Compound, Symmetry, Theory, Result
La2CuAg3 intermetallic, Pmm2, r²SCAN, volume of the unit cell (Z = 1) 143.2 Å³; volume per atom 23.87 Å³
CsCl-type ScAu, -, r²SCAN, volume of the unit cell (Z = 1) 38.76 Å³; volume per atom 19.38 Å³
CoAgAl2 intermetallic, P4/mmm, GGA-PBEsol, volume of the unit cell (4 atoms) 54.50 Å³
YCdGa intermetallic, P63mc, r²SCAN, volume of the unit cell (Z = 2) 134.3 Å³